Calculated properties

crystal	symmetry	theory	result
BSe	P-3m1	r²SCAN+rVV10	ρ$_{calc}$ 4.524 g/cm3; mean nearest-neighbour (NN) spacing 1.888 angstrom; unit-cell edge length a 3.258 angstrom; c-axis length 7.170 angstrom; shortest interatomic distance involving B 1.682 angstrom
MgNi$_{4}$O$_{8}$	R-3m	DFT-HSE06	formation enthalpy -1.19 eV/atom
Cu$_{3}$Se$_{2}$S	Cc	DFT-r2SCAN	DOS at the Fermi level 0.81 per eV per atom
Cr2RuSe4	P-1	DFT-r2SCAN	EFG V$_{zz}$ (Ru) 7.27 ×10²¹ V/m²; asymmetry parameter of the electric field gradient at Ru 0.37; Ru quadrupolar coupling constant C$_{Q}$ (absolute value) 80.9 MHz; highest Ru NQR frequency 23.7 MHz
AgScTe$_{2}$O$_{8}$	Cmmm	DFT-r2SCAN	volume 12.6 Å³ per atom
RbScO$_{2}$	P6$_{3}$/mmc	DFT-r2SCAN	electron effective mass 0.69 mₑ
AlSI	P2$_{1}$/c	DFT-r2SCAN	ρ$_{calc}$ 3.27 g/cm3; decomposition energy ΔE$_{d}$ (compound minus competing phases) 35 meV/atom; cohesive energy 3.63 eV/atom
Ba$_{2}$GaSn$_{2}$	C2/m	DFT-r2SCAN	ε″ (interband, 3 eV) 16; ε″ (interband, 5 eV) 5.3